At the the study of a defect (r2SCAN, against HSE06's band edges) level, fluorine replacing oxygen (F_O) in Rb2Si3B2O10 in Cc shows an energy of formation of the defect with the Fermi energy at the gap centre, in the growth limit that favours it of 0.25 eV.
At the the study of a defect (r2SCAN+rVV10, against HSE06's band edges) level, the hydrogen interstitial (H_i) in Na2SnS2 in Pnma shows an energy of formation of the defect with the Fermi energy at the gap centre, in the growth limit that favours it of 1.35 eV.